DFT results

crystal; symmetry; system; functional; largest long-lived d-shell local moment in the paramagnetic state [Bohr magnetons]; instantaneous d-shell moment (maximum over sites) [Bohr magnetons]; quasiparticle mass renormalization
intermetallic Nb2Ta; C2/m; uniaxially strained by +0.5% along [100]; PBEsol+DMFT; 0.161; 1.737; 1.078